1. Bi3Na3S8U (R-3m, No. 166): r2SCAN+rVV10 shifted to the HSE06 gap refractive index at 589 nm (across c) 2.79, refractive index at 589 nm (along c) 2.49
2. Se4SnZn2 (P-42m, No. 111): r2SCAN+rVV10 shifted to the HSE06 gap refractive index at 589 nm (across c) 2.96, refractive index at 589 nm (along c) 2.83
3. Tl2PdICl3 (Amm2): r2SCAN+rVV10 shifted to the HSE06 gap refractive index at 589 nm (along a) 2.07, refractive index at 589 nm (along b) 2.34, refractive index at 589 nm (along c) 2.32
4. Cs2NiO2 (I4/mmm, No. 139): r2SCAN+U+rVV10 shifted to the HSE06 gap refractive index at 589 nm (across c) 1.74, refractive index at 589 nm (along c) 2.01
5. C12H16CoN6O2S2 (P-1, No. 2): r2SCAN+rVV10 shifted to the HSE06 gap refractive index at 589 nm (at 36° from a) 1.70, refractive index at 589 nm (at 33° from b) 1.81, refractive index at 589 nm (at 27° from c) 1.93
6. Ag2Pb2S6U (C2/m, No. 12): r2SCAN+rVV10 shifted to the HSE06 gap refractive index at 589 nm (at 31° from c) 3.24, refractive index at 589 nm (along b) 3.50, refractive index at 589 nm (at 17° from a) 3.57
7. BaNi2O8V2 (R-3, No. 148): r2SCAN+U shifted to the HSE06 gap refractive index at 589 nm (across c) 2.15, refractive index at 589 nm (along c) 2.16
8. NaLi2AsBr6 (R3): r2SCAN+rVV10 shifted to the HSE06 gap refractive index at 589 nm (across c) 2.26, refractive index at 589 nm (along c) 2.25
9. BaSrCe2O6 (P21/m): r2SCAN shifted to the HSE06 gap refractive index at 589 nm (along b) 2.09, refractive index at 589 nm (at 23° from c) 2.10, refractive index at 589 nm (at 23° from a) 2.11
10. ordered Mg0.5Cd0.5S (I-42d, No. 122): r2SCAN shifted to the HSE06 gap refractive index at 589 nm (across c) 2.21, refractive index at 589 nm (along c) 2.20
11. K2TlBiCl6 (R3): r2SCAN shifted to the HSE06 gap + spin-orbit coupling refractive index at 589 nm (across c) 1.99, refractive index at 589 nm (along c) 1.98
12. Ga2Mn3O8 (C2/m, No. 12): r2SCAN+U shifted to the HSE06 gap refractive index at 589 nm (at 38° from a) 2.12, refractive index at 589 nm (at 40° from c) 2.25, refractive index at 589 nm (at 23° from b) 2.26